DFT results

| Formula | Symmetry | Functional | Result |
|---|---|---|---|
| SrNiO3 | Pm-3m | r²SCAN | net moment per formula unit 1.19 μB |
| monoclinic Ag2ZnSiTeSe3 | No. 8 | r2SCAN+rVV10 | magnetic moment 0.00 μB/formula unit |